monoclinic Cu$_{2}$CdGeSe$_{4}$ (space group No. 7)
functional: r²SCAN+SOC
remark: The undoped crystal's own electrons and holes change the coefficient by 10 μV/K or more up to 10¹⁸ per cm³ at 300 K, up to 10¹⁹ at 600 K and up to 10²⁰ at 900 K, and the second set's often at heavier doping and lower temperature too. Those values, of which some even have their sign reversed, hang on the gap, and on giving electrons and holes the same relaxation time. r2SCAN usually makes a gap too narrow. HSE06 gives these bands a gap of 0.85 eV
intrinsic thermopower at 300 K with a scattering rate proportional to the density of states: -242 uV/K
intrinsic thermopower at 600 K with a scattering rate proportional to the density of states: -116 uV/K
intrinsic thermopower at 900 K with a scattering rate proportional to the density of states: -81 uV/K

hexagonal YTlSe$_{2}$ (space group No. 194)
functional: PET-OMat-S (machine-learned potential)
min. optical phonon freq. at Γ (imag. as negative): 31.15 cm⁻¹

CsAcF4 (space group P4/mmm)
functional: r²SCAN shifted to the HSE06 gap
direct-transition absorption onset at α = 1 × 10⁴ cm⁻¹: 8.26 eV
calculated absorption onset energy minus bandgap: 0.21 eV
direct-transition absorption onset at α = 10 × 10⁴ cm⁻¹: 9.63 eV
direct absorption coefficient at 589 nm: 0.00 per μm
η$_{max}$ of an ideal 0.5 μm thick solar cell (direct transitions only): 0.0 %

cubic PoO$_{2}$ (space group No. 225), chlorine replacing oxygen, in the growth environment that most promotes this defect
functional: r²SCAN with HSE06 band edges
remark: further charges may be stable
E$_{f}$(q = 0, E$_{F}$ = E$_{VBM}$): 3.15 eV

cubic TiIrCoAl (space group No. 216), copper replacing iridium, 1 out of 8
functional: r²SCAN+rVV10
remark: doubtful: it includes the strain energy of another functional's geometry
energy of substitution: 2.19 eV

TiZn$_{3}$ in contact with GaSb(100)
functional: r²SCAN with HSE06 band edges
remark: this method failed its lab check
φ$_{Bn}$: 0.38 eV
φ$_{Bp}$: 0.16 eV

hexagonal SiO$_{2}$ (space group No. 182), uniaxial [0001] strain of +2.4%, laterally clamped
functional: DFT (r2SCAN)
min. optical phonon freq. at Γ (imag. as negative): 40.70 cm⁻¹

orthorhombic CuC$_{2}$N$_{3}$ (space group No. 63), cadmium replacing copper
functional: r²SCAN+rVV10 with HSE06 band edges
(+1/0) donor level above the valence band: 2.26 eV
(+1/0) donor level below the conduction band: 1.14 eV
(0/-1) acceptor level above the valence band: 2.95 eV
(0/-1) acceptor level below the conduction band: 0.45 eV

triclinic Li$_{5}$Mn$_{3}$Fe$_{2}$O$_{10}$ (space group No. 2)
functional: r²SCAN+U shifted to the HSE06 gap
direct-transition absorption onset at α = 1 × 10⁴ cm⁻¹: 2.92 eV
calculated absorption onset energy minus bandgap: 0.00 eV
direct-transition absorption onset at α = 10 × 10⁴ cm⁻¹: 3.01 eV
direct absorption coefficient at 589 nm: 0.00 per μm
η$_{max}$ of an ideal 0.5 μm thick solar cell (direct transitions only): 5.5 %

orthorhombic Sr$_{3}$Zn$_{4}$Si$_{4}$ (space group No. 71)
functional: DFT (r2SCAN)
reflectivity (450 nm): 52 %
reflectivity (550 nm): 45 %
reflectivity (633 nm): 40 %
reflectivity (650 nm): 40 %

rhombohedral MgIn$_{2}$SnO$_{6}$ (space group No. 146), holes
functional: HSE06+SOC
Seebeck coefficient (1e+18 cm⁻³ doping, 900 K): 864 uV/K
Seebeck coefficient (1e+19 cm⁻³ doping, 900 K): 666 uV/K
Seebeck coefficient (1e+20 cm⁻³ doping, 900 K): 467 uV/K
Seebeck coefficient (1e+21 cm⁻³ doping, 900 K): 270 uV/K

orthorhombic Tl$_{2}$BiSbSe$_{4}$ (space group No. 74)
functional: r²SCAN+rVV10
Fermi-level DOS projected onto Se 4p orbitals (per eV per Se atom): 0.004